Task: estimate the GGA-PBEsol result for UO3 (space group Pm-3m).
Answer: unit cell volume (Z = 1) 70.34 Å³

Task: estimate the SevenNet-0 (machine-learned potential) result for CeSnS4 (space group #123).
Answer: unit cell volume 138.2 Å³ and number of atoms in the cell 6

Q: What does GGA-PBEsol give for full-Heusler Ru2TiGe?
A: The unit cell volume is 217.3 Å³ and the number of atoms in the cell is 16.

Q: What does DFT-LDA give for GeO2 (space group Pa-3)?
A: The volume of the conventional unit cell (12 atoms) is 102.3 Å³.

Task: estimate the RPBE result for silver subfluoride (Ag2F) (space group #164).
Answer: volume of the conventional unit cell (3 atoms) 49.92 Å³

Task: estimate the GGA-PBEsol result for Co2NiSi6 (space group #71).
Answer: cell volume (18 atoms) 226.5 Å³ and volume per atom 12.58 Å³

Task: estimate the DFT-LDA result for CdIn2SiAs2P2 (space group Fmm2).
Answer: unit cell volume 766.8 Å³, number of atoms in the cell 32 and volume per atom 23.96 Å³

Q: What does r²SCAN give for BaCa5O6 (space group #12)?
A: The unit cell volume is 363.3 Å³ and the number of formula units Z is 2.

Task: estimate the GGA-PBE result for lutetium monosulfide (LuS) (space group #194).
Answer: volume of the unit cell 79.73 Å³ and number of atoms in the cell 4

Task: estimate the GGA-PBEsol result for MgZrRhIn (space group #216).
Answer: cell volume (Z = 4) 281.9 Å³

Task: estimate the r²SCAN result for Sc3AgZn2 (space group P-3m1).
Answer: unit cell volume 114.3 Å³ and number of atoms in the cell 6

Task: estimate the r²SCAN result for Cs3FeS4 (space group I4/mmm) (remark: not the ground state).
Answer: cell volume 569.2 Å³ and number of atoms in the cell 16